First-principles data

- rhodium vanadium oxide (Rh11VO18) (P3): r2SCAN+U ρ 7.72 g/cm^3, formation energy with respect to competing phases 19 meV per atom
- NbVO4 (P-421m): r2SCAN+U ρ 5.19 g/cm^3, formation energy with respect to competing phases -38 meV per atom
- SiGe3 (R3m): r²SCAN ρ 4.630 g/cm^3, mean NN distance 2.418 Å, lattice parameter along the a axis 3.966 Å, unit-cell edge length c 38.86 Å, mean distance d_avg of the 4 nearest atoms from the Si site 2.415 Å
- amorphous titanium silicon oxide (Ti0.64Si0.36O2): r2SCAN+rVV10 (remark: a learned potential made the glass) mass density 3.217 g/cm^3, elastic modulus (E) 93.210 GPa, avg. CN of cations 4.825, average bond length 1.828 Å, formation energy -3.151 eV per atom
- ZnSc3InGa4TiO15 (C2/m): r²SCAN ρ 4.98 g/cm^3, cohesive energy 5.68 eV per atom
- PrRhIn4 (Pmma): r2SCAN+rVV10 ρ 8.53 g/cm^3, formation energy with respect to competing phases 38 meV per atom, electronic DOS g(EF) 0.30 per eV per atom
- aluminum hafnium vanadium oxide (AlHfVO6) (P2/c): r²SCAN ρ 6.51 g/cm^3, formation energy with respect to competing phases 65 meV per atom, cohesive energy 6.63 eV per atom
- thallium rhenium technetium sulfide (Tl2ReTcS4) (P1): r2SCAN+rVV10 ρ 7.30 g/cm^3, formation energy with respect to competing phases 8 meV per atom, cohesive energy 4.56 eV per atom